{"compound": "AuFe2Rh", "space_group": "P4/mmm, #123", "method": "r²SCAN", "N_3d(EF) of Fe in states/(eV·Fe atom)": 0.77, "N_4d(EF) of Rh in states/(eV·Rh atom)": 0.34, "N_5d(EF) of Au in states/(eV·Au atom)": 0.098}
{"compound": "aluminum nitride (AlN)", "space_group": "F-43m, #216", "system": "Si substitutional on N (Si_N)", "method": "HSE06", "remark": "further charges may be stable", "(+3/+2) level relative to the valence band maximum [eV]": 1.31, "(+3/+2) level's depth below the conduction band minimum [eV]": 3.24, "(+2/+1) level relative to the valence band maximum [eV]": 1.49, "(+2/+1) level's depth below the conduction band minimum [eV]": 3.06, "(+1/0) level relative to the valence band maximum [eV]": 2.25, "(+1/0) level's depth below the conduction band minimum [eV]": 2.30, "observed": "AlN (P63mc): defect level below the conduction band = 0.32 eV (for Si, donor, activation energy, Hall effect)"}
{"compound": "C9H8N2O6", "space_group": "P-1, #2", "method": "HSE06", "theoretical energy band gap [eV]": 3.0}
{"compound": "AuMgRbSe2", "space_group": "Cmme, #67", "system": "temp. 300 K", "method": "r2SCAN+rVV10", "v_median of heat carriers along the axis of largest κ [km/s]": 1.4, "median τph (heat carriers, highest-κ direction) [ps]": 1.1}
{"compound": "cubic sodium selenoantimonate", "system": "at p = 6 GPa", "method": "PBEsol", "lowest optical-branch frequency at the BZ center (negative for an imaginary mode) [cm-1]": 67.46, "birefringence (ne − no)": 0.000}
{"compound": "nickel(II) carbonate (NiCO3)", "space_group": "Pna21, #33", "method": "r2SCAN+U", "E_f [eV atom⁻¹]": -1.4, "observed": "NiCO3 (R-3c): formation enthalpy = -694.5 kJ/mol (298.15 K)"}
{"compound": "HfNi4Sb4Zr2", "space_group": "I-42m, #121", "method": "r²SCAN", "remark": "signs depend on the cell's orientation", "piezoelectric strain constant d14 [pC/N]": 0.0, "piezoelectric strain constant d36 [pC/N]": 0.4}
{"compound": "N8O6P6Pb3", "space_group": "P-3, #147", "method": "r²SCAN", "theoretical minimum direct band gap with spin-orbit coupling [eV]": 2.83}